DFT results

DFT-PBE run on InSiTe₃ (R3̄, #148) finished: volume of the unit cell (hexagonal axes, 30 atoms) = 1037 Å³
DFT-r2SCAN run on CsTiON (Pca2₁, #29) finished: volume of the unit cell = 306.7 Å³, number of atoms in the cell = 16
DFT-HSE06 run on Cr₂W (Fmmm, #69) finished: cell volume (12 atoms) = 153.7 Å³, volume per atom = 12.81 Å³
DFT-r2SCAN run on Y₃Sc₃Ni₂ (Pmc2₁, #26) finished: volume of the conventional unit cell (16 atoms) = 376.6 Å³
DFT-r2SCAN run on Eu2Al3Sn3 (Pmmm) finished: volume of the unit cell (Z = 1) = 186.9 Å³, volume per atom = 23.36 Å³
DFT-r2SCAN run on Zr₂CN (P4/mmm, #123) finished: conventional cell volume = 50.26 Å³, number of atoms in the cell = 4
TM run on ZrTiSi (I4/mmm) finished: unit cell volume (Z = 4) = 207.7 Å³
DFT-r2SCAN run on HfMoC (Fmmm) finished: cell volume V (Z = 8) = 312.0 Å³, volume per atom = 13.00 Å³